DFT results

According to r2SCAN, In₃La₄Sn (space group Pmm2) has a bulk elastic modulus of 51 GPa. At the r2SCAN level, Al₂Th (space group P6/mmm) shows a bulk elastic modulus of 91 GPa. According to r2SCAN, BaInMg (space group Pnma) has a bulk elastic modulus of 27 GPa. At the r2SCAN level, Bi₂TiZr₆ (space group P-62m) shows a bulk elastic modulus of 97 GPa. At the r2SCAN level, ErIr3B2 (space group P6/mmm) shows a bulk elastic modulus of 269 GPa. At the r2SCAN level, FeGeV₂ (space group Ama2) shows a bulk elastic modulus of 172 GPa. According to r2SCAN, Cu₁₆Nb₆O₄₈Ta₉W (space group C2) has a bulk elastic modulus of 61 GPa. At the r2SCAN level, Ni₂PtSc (space group P4/mmm) shows a bulk elastic modulus of 180 GPa. According to PET-OMat-S (machine-learned potential), MoCr4Al (space group F-43m) has a bulk elastic modulus of 224 GPa. At the r2SCAN+rVV10 level, rubidium disulfide (space group Immm) shows a bulk elastic modulus of 17 GPa. At the PBEsol level, Mg3Co4Si4 (space group I-43m) shows a bulk elastic modulus of 131 GPa. At the PBEsol level, Ca2RuCoSn4 (space group Amm2) shows a bulk elastic modulus of 77 GPa. At the r2SCAN0 level, fayalite (iron orthosilicate) shows a bulk elastic modulus of 148 GPa. As measured, it has a bulk modulus of 134 GPa (fayalite (olivine), single crystal, 298 K, adiabatic). At the r2SCAN level, Pd₃Te (space group I-4) shows a bulk elastic modulus of 135 GPa. At the r2SCAN level, B₄Se₃Zn (space group P-43m) shows a bulk elastic modulus of 85 GPa. At the r2SCAN+rVV10 level, CaPdIn2 (space group Cmcm) shows a bulk elastic modulus of 71 GPa. At the r2SCAN level, Mo₂Ti₃V₄ (space group C2/m) shows a bulk elastic modulus of 146 GPa. At the r2SCAN level, CuRhTa (space group Imm2) shows a bulk elastic modulus of 230 GPa. According to PBEsol, Al₆Nb₂NiRh₃ (space group I4mm) has a bulk elastic modulus of 181 GPa. According to r2SCAN, AlF₆LiMg (space group P321) has a bulk elastic modulus of 86 GPa. According to r2SCAN, FeLaMnSi₂ (space group I-4m2) has a bulk elastic modulus of 92 GPa. According to r2SCAN, BPt₂Rh₄Sc₂ (space group I4/mmm) has a bulk elastic modulus of 218 GPa. According to r2SCAN, ReBO4 (space group I41/amd) has a bulk elastic modulus of 267 GPa. At the r2SCAN level, MnNiPt₂Sb₃Zr₂ (space group Imm2) shows a bulk elastic modulus of 126 GPa.